DFT results

At the r2SCAN+rVV10 with HSE06 band edges level, La_Sr in Sr3ScP3 (P21/c, monoclinic) (4e Wyckoff site, (x, y, z) = (0.4, 0.23, 0.92)) shows a unpaired electrons (charge +1) of 0.00 and a unpaired electrons (charge 0) of 1.

According to r2SCAN with HSE06 band edges, Sb on Te's site in Zn2Te3O8 (C2/c) (site 8f at 0.14 0.2 0.05) has a unpaired electrons (charge +1) of 0.00, a unpaired electrons (charge 0) of 1 and a unpaired electrons (charge -1) of 0.00.

According to r2SCAN with HSE06 band edges, B_Si in Ca3SiO (Imma, orthorhombic) has a unpaired electrons (charge 0) of 1 and a unpaired electrons (charge -1) of 0.00.

At the r2SCAN+rVV10 with HSE06 band edges level, Mn_Mg in ordered MgTe0.25Se0.75 (R3m, rhombohedral) (Wyckoff position 3a (0, 0, 0)) shows a unpaired electrons (charge +1) of 4 and a unpaired electrons (charge 0) of 5.

At the r2SCAN+rVV10 with HSE06 band edges level, Te_Cl in GaTeCl (Pnnm, orthorhombic) shows a unpaired electrons (charge +2) of 1, a unpaired electrons (charge +1) of 0.00, a unpaired electrons (charge 0) of 1 and a unpaired electrons (charge -1) of 0.00.

According to r2SCAN with HSE06 band edges, C_O in alpha-niobium dioxide (I41/a, tetragonal) (16f site at (0.01, 0.37, 0.99)) (remark: further charges may be stable; The perfect crystal gains by a distortion that a defect or a carrier set off in another calculation, so it is probably unstable at 0 K, and these numbers are for the undistorted form) has a unpaired electrons (charge 0) of 0.00, a unpaired electrons (charge -1) of 1 and a unpaired electrons (charge -2) of 0.00.

According to r2SCAN+rVV10 with HSE06 band edges, O_P in K4BeP2 (R-3m, rhombohedral) has a unpaired electrons (charge +1) of 0.00 and a unpaired electrons (charge 0) of 1.

At the r2SCAN with HSE06 band edges level, Ti_In in indium titanate (Pnma, orthorhombic) (4c position, (x, y, z) = (0.17, 0.25, 0.74)) (remark: further charges may be stable) shows a unpaired electrons (charge +1) of 0.00 and a unpaired electrons (charge 0) of 1.

At the r2SCAN+rVV10 with HSE06 band edges level, Cr_Zn in Sr2ZnP2 (Ibam, orthorhombic) (remark: further charges may be stable) shows a unpaired electrons (charge +2) of 2, a unpaired electrons (charge +1) of 3, a unpaired electrons (charge 0) of 4 and a unpaired electrons (charge -1) of 5.

At the r2SCAN with HSE06 band edges level, F_O in AuOF (R-3, rhombohedral) shows a unpaired electrons (charge +1) of 0.00, a unpaired electrons (charge 0) of 1 and a unpaired electrons (charge -1) of 0.00.

At the r2SCAN+rVV10 with HSE06 band edges level, v_Te in CaAcAgTe3 (P21/m, monoclinic) (2e Wyckoff site, (x, y, z) = (0.75, 0.25, 0.99)) (remark: further charges may be stable) shows a unpaired electrons (charge +2) of 0.00, a unpaired electrons (charge +1) of 1 and a unpaired electrons (charge 0) of 0.00.

According to r2SCAN+rVV10 with HSE06 band edges, interstitial Al in zinc-blende InAs (F-43m) (remark: further charges may be stable) has a unpaired electrons (charge +3) of 0.00 and a unpaired electrons (charge +2) of 1.